First-principles data

When the (100) cubic VSCl surface (F-43m) is calculated with r²SCAN+rVV10, the surface ionization potential is 5.49 eV.
We ran DFT (PBEsol) on NbNiGe (P4/nmm) and found that its lowest ω_opt(Γ) (< 0 if imaginary) is 106.2 1/cm, its basal-plane resistivity due to electron-phonon scattering at 300 K is 47.88 μΩ cm, its phonon contribution to the c-axis resistivity at 300 K is 18.08 μΩ cm, its electron-phonon coupling constant λ is 0.337 and its electron MFP at 300 K is 4.247 nm.
When Pd8AuSb2 (C2/m) is calculated with r2SCAN meta-GGA, the palladium 4d density of states at the Fermi energy per eV per palladium atom is 0.37, the gold 5d density of states at the Fermi energy per eV per gold atom is 0.18, the antimony 5s density of states at the Fermi energy per eV per antimony atom is 0.16 and the antimony 5p density of states at the Fermi energy per eV per antimony atom is 0.46.
We ran HSE06 with spin–orbit coupling on AgBi2InS5 (Cmc21) and found that its Seebeck tensor component Saa at 900 K without doping is -180 μV/K, its undoped b-axis Seebeck coefficient at 900 K is -359 μV/K and its c-axis Seebeck coefficient αc (undoped, T = 900 K) is -589 μV/K.
We ran r2SCAN meta-GGA on trigonal Y3P2S (P-3m1) and found that its density of states at the Fermi level is 0.22 per eV per atom.
When hexagonal Ga3PdSr2 (P-6m2) is calculated with r2SCAN meta-GGA, the nearest-neighbour Ga–Ga distance is 2.50 angstrom, the closest Pd–Ga contact distance is 2.50 angstrom and the closest Sr–Ga contact distance is 3.38 angstrom.
When a N-on-Ga antisite (N(Ga)) in tetragonal GaInN2 (I-42d) is calculated with r²SCAN with HSE06 band edges, the no. of unpaired e⁻ (charge +2) is 0.00 and the no. of unpaired e⁻ (charge +1) is 1.
We ran r2SCAN meta-GGA on cubic TlTe2O6 (Fd-3m) and found that its σ_abs/V for a small spherical nanoparticle in water at λ = 400–700 nm is 5.5 μm²/μm³ and its σ_abs/V for a small spherical nanoparticle in water at λ = 700–1350 nm is 27 μm²/μm³.
We ran r2SCAN meta-GGA on orthorhombic Zn8Ag4Ge (Pmm2) and found that its average partial charge on silver by Bader partitioning is -0.25 e, its average partial charge on zinc by Bader partitioning is 0.16 e and its average partial charge on germanium by Bader partitioning is -0.27 e.
We ran r2SCAN meta-GGA on rhombohedral Zn3Au6Sr2 (R-3c) and found that its bare plasma frequency ωpl is 4.38 eV, its rms Fermi velocity ⟨v_F²⟩^(1/2) is 6.68 ×10⁵ m/s, its ρ·λ is 18.2 ×10⁻¹⁶ Ω m², its lowest free-carrier plasma energy is 4.28 eV, its largest intraband plasma frequency is 4.58 eV and its ρλ product along the best axis is 17.1 ×10⁻¹⁶ Ω m².
When orthorhombic Al4InNAs4 (Imm2) is calculated with optB88-vdW (remark: doubtful), the hole effective mass (harmonic mean over directions) is 0.166 mₑ.
We ran PET-MAD-S 1.6 (machine-learned potential) on zinc-blende InSb (F-43m) (+3.6% [110] uniaxial strain) and found that its strain energy Es is 7.540 meV per atom and its uniaxial stress σ (positive in tension) is 1.942 GPa.
When monoclinic Sb2OSe2 (C2/m) is calculated with r²SCAN+rVV10, the ΔEf is -0.67 eV atom⁻¹.
When positive charge carriers (holes) in triclinic Ge5Si11 (P1) is calculated with r²SCAN with spin–orbit coupling (remark: The undoped crystal's own electrons and holes change the coefficient by 10 μV/K or more up to 10¹⁹ per cm³ at 900 K, and the second set's often at heavier doping and lower temperature too. Those values hang on the gap, and on giving electrons and holes the same relaxation time. r2SCAN usually makes a gap too narrow. HSE06 gives these bands a gap of 1.03 eV), the largest ratio of power factor to scattering time at 300 K is 12 ×10¹⁰ W/(m K² s), the largest ratio of power factor to scattering time at 600 K is 34 ×10¹⁰ W/(m K² s) and the largest ratio of power factor to scattering time at 900 K is 56 ×10¹⁰ W/(m K² s).
When tetragonal In2CuSc3 (P4/mmm) is calculated with r2SCAN meta-GGA, the elastic stiffness C11 is 119 GPa, the elastic stiffness C12 is 57.0 GPa, the elastic stiffness C13 is 61.7 GPa, the elastic stiffness C33 is 111 GPa, the elastic stiffness C44 is 63.0 GPa and the elastic stiffness C66 is 53.5 GPa.
We ran r²SCAN+rVV10 on monoclinic SnSb2O3Br2 (P21/m) and found that its energy above the ground-state hull is 77 meV per atom, its cohesive energy Ec is 3.76 eV atom⁻¹, its D_calc is 4.92 g cm⁻³ and its energy of formation including the spin-orbit interaction is -1.178 eV atom⁻¹.